First-principles data

ScBiSe₃ [R3m, No. 160], T/K = 600 / r2SCAN+rVV10 / median free path of the heat carriers 23 nm / median v_g (heat carriers) 1.8 km s⁻¹ / median heat-carrier lifetime 11 ps
vaterite-type erbium orthoborate [C2/c, No. 15], T/K = 600 / r²SCAN / median free path of the heat carriers 39 nm / median v_g (heat carriers) 3.6 km s⁻¹ / median heat-carrier lifetime 9.2 ps
TiMn₂O₆ [P3̄1m, No. 162], T/K = 300 / r2SCAN+U / median free path of the heat carriers 35 nm / median v_g (heat carriers) 4.5 km s⁻¹ / median heat-carrier lifetime 7.1 ps
Sr5Si2P6 [Pbam], at 600 K / r2SCAN+rVV10 / median free path of the heat carriers 11 nm / median v_g (heat carriers) 2.5 km s⁻¹ / median heat-carrier lifetime 4.1 ps
SnMgTe₂ [P3m1, No. 156], T/K = 300 / r2SCAN+rVV10 / median free path of the heat carriers 26 nm / median v_g (heat carriers) 1.4 km s⁻¹ / median heat-carrier lifetime 18 ps
zircon-type lutetium phosphate [I4₁/amd, No. 141], T/K = 600 / r²SCAN / median free path of the heat carriers 35 nm / median v_g (heat carriers) 3.3 km s⁻¹ / median heat-carrier lifetime 11 ps
SrTaO3 [Pnma], at 600 K / r²SCAN / median free path of the heat carriers 1.9 nm / median v_g (heat carriers) 2.6 km s⁻¹ / median heat-carrier lifetime 0.87 ps
CuPt-ordered In₂AsP, T/K = 600 / r2SCAN+rVV10 / median free path of the heat carriers 250 nm / median v_g (heat carriers) 2.3 km s⁻¹ / median heat-carrier lifetime 110 ps
Cr₄ZnCuSe₈ [F4̄3m, No. 216], T/K = 300 / r²SCAN / median free path of the heat carriers 85 nm / median v_g (heat carriers) 2.3 km s⁻¹ / median heat-carrier lifetime 34 ps
Zn₂HgO₃ [Fdd2, No. 43], T/K = 300 / r²SCAN / median free path of the heat carriers 6.5 nm / median v_g (heat carriers) 1.6 km s⁻¹ / median heat-carrier lifetime 3.4 ps
Sr2Mn2O4Se [Pnma], at 300 K / r²SCAN / median free path of the heat carriers 27 nm / median v_g (heat carriers) 2.3 km s⁻¹ / median heat-carrier lifetime 11 ps
MgWO4 [P2/c], at 600 K / r²SCAN / median free path of the heat carriers 11 nm / median v_g (heat carriers) 2.6 km s⁻¹ / median heat-carrier lifetime 4.0 ps
Ta₃AgO₈ [Ibam, No. 72], T/K = 600 / r²SCAN / median free path of the heat carriers 1.0 nm / median v_g (heat carriers) 2.5 km s⁻¹ / median heat-carrier lifetime 0.57 ps
titanium trisulfide (TiS₃) [P2₁/m, No. 11], T/K = 600 / r2SCAN+rVV10 / median free path of the heat carriers 15 nm / median v_g (heat carriers) 3.2 km s⁻¹ / median heat-carrier lifetime 4.6 ps
InNaGe₂O₆ [C2/c, No. 15], T/K = 600 / r²SCAN / median free path of the heat carriers 9.5 nm / median v_g (heat carriers) 2.8 km s⁻¹ / median heat-carrier lifetime 3.1 ps
α-zinc metaphosphate, T/K = 600 / r²SCAN / median free path of the heat carriers 2.3 nm / median v_g (heat carriers) 3.2 km s⁻¹ / median heat-carrier lifetime 0.70 ps